First-principles data

We ran r2SCAN on Zr2V3Ir [R-3m, #166] and found that its volume per atom is 16.5 Å³ per atom.

We ran r2SCAN on SrIr6Si4 [P-6m2, #187] and found that its volume per atom is 14.9 Å³ per atom.